DFT results

Formula	Symmetry	System	Theory	Remark	Result
tetragonal Ag6TaVS8	P-4m2	evaluated at temperature T = 300 K	r2SCAN+rVV10	-	wavenumber below which modes carry 50% of the heat in a polycrystal with 100 nm grains 23 1/cm; wavenumber below which modes carry 90% of the heat in a polycrystal with 100 nm grains 48 1/cm
rhombohedral barium hexafluorostannate (BaSnF6)	R-3	interstitial F	HSE06	-	ε(0/+1) − Ev 1.47 eV; Ec − ε(0/+1) 6.37 eV; ε(-1/0) − Ev 2.69 eV; Ec − ε(-1/0) 5.16 eV
ilmenite-type NiMnO3	-	-	r2SCAN+U	-	∂Pa/∂T at constant strain at 300 K 4.1 MPa/K; thermal pressure coefficient along the b axis at 300 K 4.1 MPa/K; compressive thermal stress along c per unit temperature rise in a fixed cell at 300 K 4.2 MPa/K
tetragonal AgIr2Cu	P4/mmm	-	LDA	-	enthalpy of formation 0.44 eV/atom
orthorhombic NdPS	Pnma	missing P atom	DD-RSH-CAM	4f levels left out	ε(+1/+2) − Ev 0.11 eV; Ec − ε(+1/+2) 0.67 eV; ε(0/+1) − Ev 0.34 eV; Ec − ε(0/+1) 0.44 eV; ε(-1/0) − Ev 0.44 eV; Ec − ε(-1/0) 0.34 eV
orthorhombic Sr2MgSbAs	Cmc21	electrons in the conduction band	r2SCAN + spin-orbit coupling	-	max. power factor/τ (T = 300 K) 6.0 ×10¹⁰ W/(m K² s); max. power factor/τ (T = 600 K) 17 ×10¹⁰ W/(m K² s); max. power factor/τ (T = 900 K) 31 ×10¹⁰ W/(m K² s)
triclinic Pb2Se5	P1	hole carriers	r2SCAN + spin-orbit coupling	The undoped crystal's own electrons and holes change the coefficient by 10 μV/K or more up to 10¹⁸ per cm³ at 300 K, up to 10¹⁹ at 600 K and up to 10²⁰ at 900 K, and the second set's often at heavier doping and lower temperature too. Those values, of which some even have their sign reversed, hang on the gap, and on giving electrons and holes the same relaxation time. r2SCAN usually makes a gap too narrow. HSE06 gives these bands a gap of 0.59 eV	Seebeck coefficient α for a doping density of 1e+18/cm³ at 900 K -124 μV K⁻¹; Seebeck coefficient α for a doping density of 1e+19/cm³ at 900 K -90 μV K⁻¹; Seebeck coefficient α for a doping density of 1e+20/cm³ at 900 K 160 μV K⁻¹; Seebeck coefficient α for a doping density of 1e+21/cm³ at 900 K 129 μV K⁻¹
tetragonal Cd4ZnSeTe4	I-4m2	-	PBEsol	-	elastic modulus C13 38.69 GPa; elastic modulus C33 58.00 GPa; elastic modulus C44 21.39 GPa; Poisson's ratio (Hill) 0.344; polycrystalline longitudinal elastic wave velocity vl 3.380 km s⁻¹; shear sound speed (polycrystalline) 1.649 km s⁻¹